Calculated properties

- CaBe2N2 in I4/mcm, (100) surface, 11.1 Å film: r2SCAN+D4 surface energy 2.7 J/m2
- BaY2O2 in I4/mmm, (001) facet: r2SCAN+rVV10 surface energy 0.8 J/m2
- bcc V, (110) facet: r2SCAN surface energy 2.6 J/m2; vs experiment: V (bcc, Im-3m): mean surface energy = 2.5 J/m²
- CaLa3Al6Th2O18 in P321, (10-14) facet: r2SCAN+U surface energy 1.4 J/m2
- chalcopyrite ZnGeAs2 in I-42d, (102) facet: r2SCAN+rVV10 surface energy 0.9 J/m2
- BaCuSeF in P4/nmm, (112) facet: r2SCAN surface energy 0.5 J/m2
- TaNbNi2Al4 in Cm, (010) facet, 9.4 Å thick film: PET-OMat-S (machine-learned potential) surface energy 1.7 J/m2
- YHf3N4 in P6_3/mmc, (10-16) facet: r2SCAN surface energy 2.0 J/m2
- Mn3Al10 in P6_3/mmc, (10-11) facet: r2SCAN surface energy 1.5 J/m2
- Zn3Sn2P4Te in F222, (131) surface: r2SCAN+rVV10 (remark: may be polar) surface energy 0.9 J/m2
- Lu2Ge2O7 in C2/m, (111) facet: r2SCAN surface energy 1.2 J/m2
- Sr2GeSe4 in P2_1/m, (011) facet: r2SCAN+rVV10 surface energy 0.4 J/m2
- cristobalite-like GeSe2 in I-42d, (110) surface: r2SCAN+rVV10 surface energy 0.5 J/m2
- Ta4Mn in I4/m, (110) facet, 5.1 Å thick film: r2SCAN+rVV10 surface energy 3.3 J/m2
- Sc2SbSe in Pnma, (001) facet, 13.4 Å thick film: r2SCAN+SOC (remark: doubtful: it includes the strain energy of another functional's geometry) surface energy 1.3 J/m2
- CdO in F-43m, (110) surface, ending in CdO over CdO: r2SCAN surface energy 0.9 J/m2; vs experiment: CdO (Fm-3m): mean surface energy = 0.5 J/m² (rough surface enthalpy from heat of dissolution of powder, heat of solution calorimetry)
- MgCdSeTe in Cc, (010) facet, 4.4 Å thick film: r2SCAN surface energy 0.3 J/m2
- lapieite (CuNiSbS3), (010) facet, 11.1 Å thick film: PBEsol surface energy 0.7 J/m2
- PtNi3 in I4/mmm, (100) facet, 7.2 Å thick film: SevenNet-l3i5 (machine-learned potential) surface energy 2.2 J/m2
- ErMgHg2 in Fm-3m, (111) facet: r2SCAN surface energy 1.0 J/m2
- Ba3Sc4O9 in R-3, (01-12) facet: r2SCAN surface energy 0.9 J/m2
- Ba3PtO in Pm-3m, (110) facet: r2SCAN+rVV10 surface energy 0.2 J/m2
- Li3LaAs2 in Pmn2_1, (111) facet: r2SCAN surface energy 0.7 J/m2
- CdBiSb in P3m1, (11-20) facet, 12.8 Å thick film: r2SCAN (remark: doubtful: it includes the strain energy of another functional's geometry) surface energy 0.4 J/m2